* InRh2Gd in I4/mmm: r²SCAN cell volume V 146.0 Å³, number of atoms in the cell 8, volume per atom 18.25 Å³
* Al3GaAs2Sb2 in P3m1: r²SCAN cell volume V (8 atoms) 208.6 Å³
* TmTb2Li3Se6 in C2/m: r²SCAN cell volume V (24 atoms) 553.0 Å³
* SnIn2HgAu2 in R3m: r²SCAN cell volume V (hexagonal axes, 18 atoms) 433.4 Å³, volume per atom 24.08 Å³
* GaCoRuTi in F-43m: PBEsol cell volume V 204.9 Å³, number of formula units Z 4, volume per atom 12.81 Å³
* AlGa7Sb8 in F-43m: r2SCAN+rVV10 cell volume V 1826 Å³, number of atoms in the cell 64
* tetragonal Ni2BaP4: r²SCAN cell volume V 245.3 Å³, number of atoms in the cell 14
* YNiGe3 in Cmmm: BEEF-vdW cell volume V (Z = 4) 371.4 Å³, volume per atom 18.57 Å³
* Nb2Ta3S2 in I4/mmm: r²SCAN cell volume V 243.2 Å³, number of formula units Z 2
* ZrYSb2 in C2/m: vdW-DF3-opt1 cell volume V (Z = 2) 210.7 Å³, volume per atom 26.33 Å³
* NiTaB2 in Pnma: r²SCAN cell volume V 151.5 Å³, number of formula units Z 4, volume per atom 9.470 Å³
* Zr2N2O in I4/mmm: LDA cell volume V 169.7 Å³, number of formula units Z 2
* AlGaInP3 in Imm2: LDA cell volume V (Z = 2) 259.8 Å³
* Fe5S4 in I4/m: PBEsol cell volume V 217.2 Å³, number of formula units Z 2, volume per atom 12.07 Å³
* half-Heusler PtTiGe: r²SCAN cell volume V (12 atoms) 210.6 Å³
* NbCrO4 in Cmcm: r²SCAN (remark: not the ground state) cell volume V (24 atoms) 301.3 Å³, volume per atom 12.55 Å³
* PbCsI3 in Pm-3m: LDA cell volume V 230.3 Å³, number of formula units Z 1
* NpMg3N4 in P2/c: r²SCAN cell volume V (Z = 2) 182.6 Å³
* Sr3BN3 in P4/mmm: r²SCAN cell volume V 122.9 Å³, number of formula units Z 1
* Rh3SbTe in Pmc2_1: r2SCAN+rVV10 cell volume V 191.7 Å³, number of atoms in the cell 10, volume per atom 19.17 Å³
* Zn2LaBaGe2 in P-3m1: HSE03 cell volume V (Z = 1) 153.4 Å³
* Pb2LiRbTe3 in R3m: r2SCAN+rVV10 cell volume V (hexagonal axes) 721.8 Å³, number of atoms in the cell 21
* ZnCdSSe in P3m1: LDA cell volume V 92.13 Å³, number of formula units Z 1, volume per atom 23.03 Å³
* AgAuMg2Sr in Fmm2: r2SCAN+SOC cell volume V 482.6 Å³, number of formula units Z 4